First-principles data

formula & symmetry & theory & atomic volume [A^3/atom] \\
\hline
Mg$_4$CdS$_5$ & R3m & PW91 & 24 \\